DFT results

Crystal; Space group; Theory; Result
Ni3In2Sb2; C2/m; PET-OMat-S (machine-learned potential); "cell volume V (14 atoms) 257.7 Å³; volume per atom 18.40 Å³"
ordered Sr0.25Ca0.75TiO3; #6; r²SCAN; "cell volume V 227.4 Å³; number of atoms in the cell 20"
GeSb2Se4; #119; PBE; cell volume V (14 atoms) 372.2 Å³
Li2CdGeSe2Te2; C2; PBEsol; cell volume V (16 atoms) 429.4 Å³
ordered Ta0.5Nb0.5Co2; #187; MACE-MPA-0 (machine-learned potential); cell volume V (24 atoms) 307.4 Å³
Co-Au compound CoAu3; #166; PET-OMat-S (machine-learned potential); "cell volume V (hexagonal axes) 197.7 Å³; number of formula units Z 3"
2H-CuGaO2; -; PET-OMat-S (machine-learned potential); "cell volume V 91.07 Å³; number of atoms in the cell 8"
CdInSbSe; #160; PET-OMat-S (machine-learned potential); "cell volume V (hexagonal axes) 401.4 Å³; number of atoms in the cell 12"
SbB2CO6; #1; r2SCAN+rVV10; cell volume V (Z = 6) 762.6 Å³
MgAgZn; P-6m2; PBEsol; "cell volume V 51.05 Å³; number of formula units Z 1"
ordered RbCl0.5Br0.5; #123; SCAN+rVV10; "cell volume V 150.7 Å³; number of atoms in the cell 4; volume per atom 37.67 Å³"
Nb4CN3; #123; r²SCAN; "cell volume V 86.91 Å³; number of atoms in the cell 8"